Pt$_2$CaB (P6$_2$22, hexagonal)
functional: r2SCAN
shortest Pt–B bond length: 2.10 Å
shortest Ca–Pt bond length: 3.01 Å

Li3Ce2NpS6 (C2/m)
functional: r2SCAN
shortest Li–S bond length: 2.75 Å
shortest Np–S bond length: 2.81 Å
shortest Ce–S bond length: 2.85 Å

AlRuO4 (P21/c)
functional: r2SCAN
shortest Al–O bond length: 1.88 Å
shortest Ru–O bond length: 1.93 Å

CoS (P63/m)
functional: r2SCAN
shortest Co–S bond length: 2.18 Å

Rb$_2$Te$_2$Se$_3$ (C2/m, monoclinic)
functional: r²SCAN+rVV10
shortest Te–Se bond length: 2.74 Å
shortest Rb–Se bond length: 3.41 Å

GaPd$_8$Mn$_2$ (Immm, orthorhombic)
functional: r2SCAN
shortest Mn–Pd bond length: 2.59 Å
shortest Pd–Ga bond length: 2.60 Å

Ru$_5$Zr$_2$GeB$_2$ (P4/mbm, tetragonal)
functional: r2SCAN
shortest Ru–B bond length: 2.21 Å
shortest Ru–Ge bond length: 2.60 Å
shortest Zr–B bond length: 2.66 Å

CsUS3 (P63/mmc)
functional: r²SCAN+rVV10
shortest U–S bond length: 2.63 Å
shortest Cs–S bond length: 3.68 Å

Ga$_2$InAuSr (Imm2, orthorhombic)
functional: r2SCAN
shortest Au–Ga bond length: 2.54 Å
shortest In–Ga bond length: 2.74 Å
shortest Sr–Ga bond length: 3.38 Å

PdSiSb (P2$_1$/c, monoclinic)
functional: r2SCAN
shortest Pd–Si bond length: 2.43 Å
shortest Si–Sb bond length: 2.62 Å

CuN$_2$O$_6$ (P-1, triclinic)
functional: r²SCAN+U+rVV10
shortest N–O bond length: 1.22 Å
shortest Cu–O bond length: 1.98 Å

Cs2ReO2S2 (C2/c)
functional: r²SCAN+rVV10
shortest Re–O bond length: 1.75 Å
shortest Re–S bond length: 2.22 Å
shortest Cs–O bond length: 2.95 Å

W$_2$C (P-31m, trigonal)
functional: r2SCAN
shortest W–C bond length: 2.10 Å

BiCdF6 (P-31c)
functional: r2SCAN
shortest Bi–F bond length: 2.14 Å
shortest Cd–F bond length: 2.21 Å

TaPtNiO$_6$ (P4$_2$nm, tetragonal)
functional: r²SCAN+U
shortest Pt–O bond length: 1.95 Å
shortest Ta–O bond length: 1.96 Å
shortest Ni–O bond length: 2.03 Å

C$_{14}$H$_{11}$N$_3$O$_5$ (P-1, triclinic)
functional: r²SCAN+rVV10
shortest C–H bond length: 1.08 Å
shortest C–O bond length: 1.22 Å
shortest O–N bond length: 1.22 Å
first-neighbor distance r(C–C): 1.38 Å
shortest C–N bond length: 1.40 Å

PuU$_2$O$_6$ (Immm, orthorhombic)
functional: r²SCAN+U
shortest Pu–O bond length: 2.36 Å
shortest U–O bond length: 2.36 Å

ordered Cs$_{0.5}$K$_{0.5}$FeS$_2$ (C2, monoclinic)
functional: r²SCAN+rVV10
shortest Fe–S bond length: 2.22 Å
shortest K–S bond length: 3.42 Å
shortest Cs–S bond length: 3.47 Å

Pt$_9$RhNb$_2$ (P4/mmm, tetragonal)
functional: r2SCAN
shortest Nb–Pt bond length: 2.69 Å
first-neighbor distance r(Pt–Pt): 2.77 Å
shortest Rh–Pt bond length: 2.80 Å

Mg6ZnSb (Amm2)
functional: r2SCAN
shortest Mg–Zn bond length: 2.86 Å
first-neighbor distance r(Mg–Mg): 2.98 Å
shortest Mg–Sb bond length: 3.07 Å

Sn$_2$Cu$_2$Y (C2/m, monoclinic)
functional: r2SCAN
first-neighbor distance r(Cu–Cu): 2.52 Å
shortest Cu–Sn bond length: 2.56 Å
shortest Y–Cu bond length: 3.15 Å

KMn2SnBr8 (P-3)
functional: r²SCAN+U+rVV10
shortest Mn–Br bond length: 2.43 Å
shortest Sn–Br bond length: 2.78 Å
shortest K–Br bond length: 3.84 Å

Bi$_3$Ag (Imm2, orthorhombic)
functional: r²SCAN+rVV10
shortest Ag–Bi bond length: 3.00 Å

CuSr$_2$O$_2$F$_2$ (I4/mmm, tetragonal)
functional: r2SCAN
shortest Cu–O bond length: 1.98 Å
shortest Sr–F bond length: 2.47 Å

UFr$_2$Te$_3$ (C2/m, monoclinic)
functional: r²SCAN+rVV10
shortest U–Te bond length: 3.10 Å
shortest Fr–Te bond length: 3.65 Å

Ni$_2$Rb$_5$O$_4$ (P-1, triclinic)
functional: r2SCAN
shortest Ni–O bond length: 1.75 Å
shortest Rb–O bond length: 2.77 Å

GaInIrSr (R3m, rhombohedral)
functional: r2SCAN
shortest Ir–Ga bond length: 2.56 Å
shortest Ir–In bond length: 2.77 Å
shortest Sr–Ga bond length: 3.28 Å

(NH$_4$)$_2$Co(H$_2$P$_2$O$_7$)$_2$·2H$_2$O (P-1, triclinic)
functional: r²SCAN+U+rVV10
shortest H–O bond length: 0.98 Å
shortest N–H bond length: 1.03 Å
shortest P–O bond length: 1.50 Å
shortest Co–O bond length: 2.06 Å

Rh$_4$BaSe$_8$ (C2/m, monoclinic)
functional: r2SCAN
shortest Rh–Se bond length: 2.42 Å
shortest Ba–Se bond length: 3.26 Å

Zr$_2$ScBa$_3$O$_9$ (P-3m1, trigonal)
functional: r2SCAN
shortest Zr–O bond length: 2.08 Å
shortest Sc–O bond length: 2.11 Å
shortest Ba–O bond length: 2.95 Å

ZnIrCaSi$_2$ (I-4m2, tetragonal)
functional: r2SCAN
first-neighbor distance r(Si–Si): 2.40 Å
shortest Ir–Si bond length: 2.44 Å
shortest Zn–Si bond length: 2.44 Å
shortest Ca–Si bond length: 3.11 Å

PaHBr$_2$ (R3m, rhombohedral)
functional: r²SCAN+rVV10
shortest Pa–H bond length: 2.22 Å
shortest Pa–Br bond length: 3.02 Å